{"compound": "sphalerite-type cadmium selenide", "method": "full matrix elements in PBEsol, on HSE06's bands", "hole mobility from full matrix elements [cm²/(V s)]": 64}